| crystal | space group | functional | result |
|---|---|---|---|
| PbZnSeTe | P3m1 | PET-OMAD-S (machine-learned potential) | unit cell volume (4 atoms) 126.2 Å³ |
| PbSnS2 | R-3m | AM05 | unit cell volume (hexagonal axes, Z = 3) 298.0 Å³; volume per atom 24.83 Å³ |
| In2CH2 | I-4m2 | PET-OMAD-S (machine-learned potential) | unit cell volume 181.0 Å³; number of atoms in the cell 10; volume per atom 18.10 Å³ |
| MoRhPt6 | C2/m | DFT-r2SCAN | unit cell volume (16 atoms) 240.5 Å³ |
| MgSc2S4 | Fd-3m | DFT-r2SCAN | unit cell volume (Z = 8) 1212 Å³ |
| C15 yttrium dialuminide | - | DFT-r2SCAN | unit cell volume 483.9 Å³; number of formula units Z 8 |
| MgScHf2N4 | Imma | DFT-r2SCAN | unit cell volume (Z = 4) 362.2 Å³; volume per atom 11.32 Å³ |
| AlWRu | P3m1 | DFT-PBE | unit cell volume (3 atoms) 45.12 Å³ |
| LiVOsSn | F-43m | DFT-HSE06 | unit cell volume (Z = 4) 233.4 Å³ |
| Sc3Rh4Ga | R-3m | DFT-r2SCAN | unit cell volume (hexagonal axes, 24 atoms) 375.8 Å³ |
| Co2Pd2GaSb | P-6m2 | DFT-PBEsol | unit cell volume (Z = 1) 82.70 Å³ |
| Na2LaBiTe4 | P2/m | DFT-PBEsol | unit cell volume 262.5 Å³; number of formula units Z 1; volume per atom 32.82 Å³ |
| TlSe-type KInS2 | - | WC | unit cell volume (16 atoms) 399.1 Å³ |
| RuGa15Si8Te8 | C2 | r2SCAN+rVV10 | unit cell volume 1613 Å³; number of formula units Z 2 |
| U3Rh3Sb4 | I-43d | DFT-PBE | unit cell volume (Z = 4) 886.8 Å³; volume per atom 22.17 Å³ |
| Sc3Ir2Zn | P4/mmm | DFT-r2SCAN | unit cell volume 103.1 Å³; number of atoms in the cell 6; volume per atom 17.18 Å³ |
| MgPtPdGa | Pmmm | mBEEF | unit cell volume (4 atoms) 58.19 Å³ |
| MoGa12 | Im-3m | DFT-r2SCAN | unit cell volume (Z = 2) 460.5 Å³ |
| ordered Ta0.2Nb0.8Mo | P4/mmm | PET-OMat-S (machine-learned potential) | unit cell volume (10 atoms) 169.1 Å³ |
| Au2GeBi2 | P-1 | MACE-MPA-0 (machine-learned potential) | unit cell volume 243.1 Å³; number of formula units Z 2 |
| TaVCN | R3m | DFT-PBE | unit cell volume (hexagonal axes) 120.2 Å³; number of formula units Z 3 |
| TaW2CN2 | Amm2 | MACE-MPA-0 (machine-learned potential) | unit cell volume 123.6 Å³; number of formula units Z 2 |
| BaSrMg2Co2Ga4 | P4/mmm | MACE-MPA-0 (machine-learned potential) | unit cell volume (10 atoms) 218.7 Å³ |
| Au4Cu5Sn3 | P3m1 | PET-OMat-S (machine-learned potential) | unit cell volume 205.8 Å³; number of atoms in the cell 12; volume per atom 17.15 Å³ |
| Na3TaO4 | Pmn21 | DFT-r2SCAN | unit cell volume (Z = 2) 249.9 Å³ |
| W2Mo4RuRh | Pmmm | DFT-PBEsol | unit cell volume (8 atoms) 120.5 Å³ |
| Ca2Li3Ga | Cm | DFT-r2SCAN | unit cell volume (12 atoms) 298.6 Å³ |
| MoMnRu6 | P-6m2 | DFT-r2SCAN | unit cell volume (8 atoms) 109.9 Å³; volume per atom 13.74 Å³ |
| Hg3Te2Br2 | I213 | DFT-r2SCAN | unit cell volume 920.9 Å³; number of formula units Z 4; volume per atom 32.89 Å³ |
| Cs2NbI4Br2 | I4/mmm | r2SCAN+rVV10 | unit cell volume (18 atoms) 717.5 Å³; volume per atom 39.86 Å³ |
| Bi2Si4O11 | P42/m | DFT-r2SCAN | unit cell volume (34 atoms) 563.7 Å³; volume per atom 16.58 Å³ |
| YPd6Zn | P4/mmm | DFT-r2SCAN | unit cell volume (Z = 1) 127.2 Å³ |